Calculated properties

Compound  Space group  Functional  Result
titanium phosphide Ti₅P₃  Pnma, orthorhombic  r2SCAN meta-GGA  cell volume (Z = 4) 469.1 Å³
VNi₆Al intermetallic  P4/mmm, tetragonal  r²SCAN+rVV10  cell volume 86.08 Å³; number of atoms in the cell 8
CdZnSeTe  P3m1  r2SCAN meta-GGA  cell volume 114.9 Å³; number of atoms in the cell 4
ScW(BO3)2  R-3  r2SCAN meta-GGA  cell volume (hexagonal axes) 301.5 Å³; number of atoms in the cell 30
CuMg24Zn4V3O32  Immm  r²SCAN+U  cell volume 1213 Å³; number of formula units Z 2
LaRu₂GeP  I4mm, tetragonal  PET-MAD-S 1.6 (machine-learned potential)  cell volume (Z = 2) 181.6 Å³
thallium silver bismuth telluride Tl₃Ag₂BiTe₄  C2/m, monoclinic  r²SCAN+rVV10  cell volume (Z = 2) 621.2 Å³
Ba2NiAgAs2  P-6m2  r²SCAN+rVV10  cell volume (6 atoms) 154.0 Å³; volume per atom 25.66 Å³